Formula  Space group  Functional  Result
hexagonal NaBC  P6₃/mmc  PET-MAD-S 1.6 (machine-learned potential)  unit cell volume (Z = 2) 56.12 Å³
rhombohedral In₂Ta₃Te₆  R32  DFT-HSE06  unit-cell volume (hexagonal axes) 942.5 Å³; number of atoms in the cell 33